* CaLuS₂ [No. 123]: PET-OMAD-S (machine-learned potential) (remark: without LO-TO splitting) highest phonon wavenumber at q = 0 (without LO–TO splitting) 305 cm⁻¹